formula, symmetry, system, method, remark, result
monoclinic PuTiO₅, "C2/m, monoclinic", -, r2SCAN+U, -, formation energy relative to the convex hull 147 meV/atom; theoretical density 6.85 g/cm3
monoclinic La₂Ir₂Si₂B, "C2/m, monoclinic", -, r2SCAN, -, plasma energy 2.56 eV; rms electron group velocity at EF 3.73 ×10⁵ m/s; ρ·λ 30.8 ×10⁻¹⁶ Ω m²; minimum plasma frequency 1.69 eV; maximum plasma energy ħω_p 3.13 eV; electrical resistivity times electron mean free path (ρ·λ) for transport along the best axis 20.4 ×10⁻¹⁶ Ω m²
orthorhombic NbVP, "Pnma, orthorhombic", -, r2SCAN, -, Fermi-level density of states 0.60 per eV per atom
orthorhombic Sr₂Au₅Al₃, "Ibam, orthorhombic", -, r2SCAN, -, electric field gradient Vzz at Sr 1.06 ×10²¹ V/m²; quadrupole asymmetry parameter for strontium 0.41; magnitude of the Sr quadrupole coupling constant 7.85 MHz; Sr NQR frequency ν_NQR (highest line) 1.29 MHz
monoclinic MnGa₂Cl₈, "Pc, monoclinic", -, r2SCAN+U+rVV10, -, electron effective mass 1.40 m_e
rhombohedral CeZnN₂, "R3̄m, rhombohedral", -, r2SCAN, -, minimum Zn–N interatomic distance 1.81 Å; minimum Ce–N interatomic distance 2.38 Å
MoGeSi, I4mm, -, "r2SCAN, for the best-conducting or the mean polarisation", above a zero of ε1 at 0.44 eV that is too damped to count, first plasmon energy Ep (best-conducting or mean polarisation) 20.49 eV
triclinic ordered Hf₀.₈₇₅Zr₀.₁₂₅O₂, "P1̄, triclinic", "(100)-oriented surface, terminated by 2 O, with 2 O and Hf₂O₂ beneath", r2SCAN, -, "shift of the outer O atoms toward the vacuum, relative to the slab midplane 0.02 Å"